Calculated properties

crystal	symmetry	functional	result
rhombohedral Nb2Cr3Mn	R-3m	r2SCAN	mean spins with what they induce (Cr) 0.73 μB; mean spins with what they induce (Mn) 2.19 μB
orthorhombic CaSnS2	Imma	PET-OMat-S+D3(BJ) (machine-learned potential)	energy of formation -1.4 eV per atom